DFT results

r2SCAN+rVV10 with HSE06 band edges run on film of zinc-blende AlSb (110) on β-SiB3 (010) finished: valence offset (film less substrate) = 0.55 eV, conduction offset (film less substrate) = -0.08 eV
r2SCAN+rVV10 with HSE06 band edges run on R-3 La4Ti3O12(10-14) on I4mm BaSrTi2O6(110) [perovskite (100)] finished: valence offset (film less substrate) = -0.08 eV, conduction offset (film less substrate) = 1.11 eV